Simulation summary

Compound; Space group; Method; Bulk modulus K [GPa]
PtCo2Fe9; P4/mmm, #123; LDA; 229